Computed values

Formula & Symmetry & System & Functional & Remark & Result \\
\hline
Hf3AlC2 MAX phase & P63/mmc & - & r2SCAN & - & calculated VBM–CBM gap 0.00 eV \\
SrTa2O6 & Pnma & at 300 K & r2SCAN & - & phonon thermal conductivity 5.1 W/m-K; κ$_{L}$ (isotopically pure) 5.2 W/m-K; lattice contribution to the thermal conductivity with 100 nm grains 4.0 W/m-K; lattice thermal diffusivity α$_{L}$ 2.1 mm²/s; isochoric heat capacity per unit volume 2.42 MJ/(m³ K); heat-capacity-weighted anharmonic linewidth-to-frequency ratio in percent 2.0 \\
C$_{9}$H$_{10}$O$_{4}$ & P2$_{1}$ & - & r2SCAN+rVV10 & - & C 2p orbital occupancy per atom 2.6; occupied C 2p band center relative to the valence band maximum -5.26 eV; H 1s orbital occupancy per atom 0.6; occupied H 1s band center relative to the valence band maximum -5.95 eV; O 2p orbital occupancy per atom 4.5; occupied O 2p band center relative to the valence band maximum -4.94 eV \\
PtGeS & Pca21 & - & r2SCAN+rVV10 & - & ΔE$_{f}$ -0.69 eV atom⁻¹ \\
Zr2N & R-3m & - & PET-OMAD-S (machine-learned potential) & - & bulk modulus K 140 GPa \\
monoclinic ZnWO$_{4}$ & - & point defect H$_{\mathrm{i}}$ & r2SCAN with HSE06 band edges & further charges may be stable & unpaired-spin count for q = +1 0.00; unpaired-spin count for q = 0 1 \\
silver rhodium selenide (AgRhSe$_{2}$) & R$\bar{3}$m & - & r2SCAN & - & energy above the ground-state hull 30 meV atom⁻¹; E$_{coh}$ 3.70 eV atom⁻¹; mass per unit volume 6.86 g/cm^3 \\
cubic Cu(100) contact on tetragonal InGaP$_{2}$(001) [zincblende (100)] & - & - & r2SCAN+rVV10 with HSE06 band edges & this method failed a lab check: a barrier's change between two metals on one substrate & Schottky barrier to the conduction band 1.05 eV; Schottky barrier to the valence band 0.732 eV \\